Within r2SCAN, Y3TeO7 [Cmcm] is found to have a unit cell volume of 598.0 Å³ and a number of atoms in the cell of 44.

Hf3Ir3Co3AlIn2 [#44] was studied in HSE06, where its unit cell volume equals 383.8 Å³, its number of formula units Z equals 2 and its volume per atom equals 15.99 Å³.

Cs4CaMn3Cl12 [#229] was studied in r2SCAN+U+rVV10, where its unit cell volume equals 1098 Å³ and its number of atoms in the cell equals 40.

Within r2SCAN, ZnAl2Si2 [#25] is found to have a unit cell volume of 1389 Å³ and a number of formula units Z of 16.

RuIrO4 [P21/c] was studied in MACE-MPA-0 (machine-learned potential), where its unit cell volume equals 121.3 Å³ and its number of formula units Z equals 2.

CsIn(TeO3)BrCl [#2] was studied in HSE06, where its unit cell volume equals 424.2 Å³ and its number of formula units Z equals 2.

Within HSE06, LuGaO3 [Imma] is found to have a unit cell volume of 218.4 Å³ and a number of formula units Z of 4.

Within r2SCAN, MgPt4Hg3 [#139] is found to have a unit cell volume of 273.6 Å³ and a number of formula units Z of 2.

half-Heusler LiAlSi was studied in LDA, where its unit cell volume (12 atoms) equals 202.1 Å³.

Within rVV10, Ge2Al2Te5 [#164] is found to have a unit cell volume (Z = 1) of 255.1 Å³.

Within r2SCAN, KRbCd2Sb2Cl12 [#5] is found to have a unit cell volume (36 atoms) of 1143 Å³.

RbHg2ScTe4 [#23] was studied in PBEsol, where its unit cell volume equals 593.1 Å³ and its number of atoms in the cell equals 16.

PdIr [#164] was studied in MACE-MPA-0 (machine-learned potential), where its unit cell volume equals 118.8 Å³ and its number of formula units Z equals 4.

Within BEEF-vdW, NaVOCl4 [C2] is found to have a unit cell volume of 340.3 Å³ and a number of formula units Z of 2.

CaSn(BO3)2 [#148] was studied in r2SCAN, where its unit cell volume (hexagonal axes, 30 atoms) equals 330.6 Å³ and its volume per atom equals 11.02 Å³.

Within r2SCAN, Mg4HfTa7N12 [#162] is found to have a unit cell volume (Z = 1) of 248.4 Å³.

CaZn2Si2 [#139] was studied in PBEsol (remark: doubtful: it relaxed to a cell whose proportions differ from the given one's by over 8%), where its unit cell volume equals 175.2 Å³ and its number of formula units Z equals 2.

Fe2Ge3 [P-4c2] was studied in PBE, where its unit cell volume (20 atoms) equals 275.6 Å³.

Within PBE, hexagonal TiB2 is found to have a unit cell volume (Z = 1) of 25.69 Å³.

Ga2TeSe [#160] was studied in PET-OMAD-S+D3(BJ) (machine-learned potential), where its unit cell volume (hexagonal axes) equals 303.3 Å³ and its number of formula units Z equals 3.

Within BEEF-vdW, InSb5Te9 [#156] is found to have a unit cell volume (15 atoms) of 521.1 Å³.

Li2Sc3Pt3 [#193] was studied in r2SCAN, where its unit cell volume (Z = 2) equals 285.4 Å³.

Within HSE06, chalcopyrite AgTlSe2 is found to have a unit cell volume (Z = 4) of 468.9 Å³.

PbAu2S2 [#14] was studied in r2SCAN+rVV10, where its unit cell volume (Z = 4) equals 479.2 Å³ and its volume per atom equals 23.96 Å³.